Calculated properties

potassium hexafluorovanadate(V) (KVF6) (Ia-3)
functional: r2SCAN
magnetic moment: 0.00 μB per formula unit

wolframite-type scandium niobate
functional: r2SCAN
magnetic moment: 0.00 μB/formula unit

Co1 Cr3 O8 Zn2 (C2/m)
functional: r2SCAN
remark: another spin order may be lower
total magnetic moment: 3.00 μB per formula unit

Mg1 O4 Sr1 Zn2 (Pmn2_1)
functional: r2SCAN
magnetic moment per formula unit: 0.00 μB

RbIrF6 (R-3m)
functional: PBEsol
remark: other calculations of this phase find no net moment
net magnetic moment per formula unit: 2.0 μB

Ca1 Ga1 Zn2 (Pnma)
functional: r2SCAN
magnetic moment per formula unit: 0.00 μB

F6 In1 Pa1 (Cmme)
functional: r2SCAN
magnetic moment: 0.00 μB per formula unit

normal spinel magnesium orthostannate
functional: r2SCAN
total spin moment: 0.00 μB/formula unit

Mn3 Sn1 (P6_3/mmc)
functional: PBEsol
remark: other calculations of this phase find no net moment
net moment per formula unit: 4.94 μB

N4 V3 W1 (P-6m2)
functional: r2SCAN
total magnetic moment: 0.00 μB per formula unit

Br6 Cs2 Li1 Sc1 (P-3m1)
functional: r2SCAN+rVV10
total spin moment: 0.00 μB per formula unit

Re2 S5 Se3 W2 (P3m1)
functional: PBE+D3(BJ)
remark: another spin order may be lower
total spin moment: 0.86 μB/formula unit

DyMoO4 (I41/amd)
functional: HSE06
remark: another spin order may be lower
total magnetic moment per formula unit: 4.00 μB

B2 Co1 Mn1 (Pmc2_1)
functional: LDA
magnetic moment per formula unit: 1.48 μB

Nb1 Rh6 Zr1 (P6_3/mmc)
functional: r2SCAN
net magnetic moment per formula unit: 0.00 μB

WV2O6 (P42/mnm)
functional: r2SCAN
remark: other calculations of this phase find no net moment
total magnetic moment: 4.00 μB/formula unit

copper(III) fluoride (CuF3) (C2/m)
functional: HSE06+D3
remark: other calculations of this phase find no net moment
magnetic moment: 2.0 μB per formula unit

Bi2 Cr1 Cu1 O6 (C2/m)
functional: PBEsol+SOC
remark: another spin order may be lower
magnetic moment per formula unit: 2.35 μB

Cr1 Fe1 Ni2 (P-1)
functional: r2SCAN
magnetic moment per formula unit: 4.4 μB

Dion–Jacobson layered perovskite CsLaNb2O7
functional: r2SCANh
magnetic moment per formula unit: 0.00 μB

B20-type manganese monogermanide
functional: r2SCAN
remark: other calculations of this phase find no net moment
net moment per formula unit: 2.21 μB

Hg2AsCl (P2/m)
functional: r2SCAN+D4
magnetic moment: 0.00 μB per formula unit

B2 Na1 Pd3 (P6/mmm)
functional: r2SCAN
total spin moment: 0.00 μB per formula unit

F1 Ni2 O4 P1 (C2/c)
functional: r2SCAN+U
magnetic moment per formula unit: 0.00 μB

Nb1 O7 Sc2 V1 (Cm)
functional: LAK
remark: another spin order may be lower
net moment: 2.00 μB/formula unit

Pr2Dy3Au4 (P63/mcm)
functional: r2SCAN
remark: 4f moments left out
total magnetic moment: 0.00 μB/formula unit

LiGeTaO5 (P21/c)
functional: r2SCAN+rVV10
net magnetic moment: 0.00 μB/formula unit

T′-Nd2CuO4 (I4/mmm)
functional: r2SCAN
remark: other calculations of this phase find no net moment
magnetic moment: 5.75 μB/formula unit

YPdGa2 (Cmcm)
functional: r2SCAN+rVV10
total magnetic moment: 0.00 μB/formula unit

Tl3Fe2Cl9 (P-3m1)
functional: r2SCAN+U+rVV10
magnetic moment per formula unit: 0.00 μB

Cs2 O25 S8 (P1)
functional: r2SCAN+rVV10
net magnetic moment: 0.00 μB per formula unit

Ni2 Pd1 (I4/mmm)
functional: r2SCAN
total magnetic moment: 1.84 μB/formula unit